First-principles data

- BaCoSi (space group P4/nmm, tetragonal): r2SCAN+rVV10 volume 25 Å³ per atom
- Hg$_{2}$Zn$_{3}$S$_{4}$Se (space group I$\bar{4}$m2, tetragonal), neutral interstitial zinc ($\mathrm{Zn_{i}}$), 30-atom simulation cell: DFT-HSE06 largest shift of a host atom 1.500 Å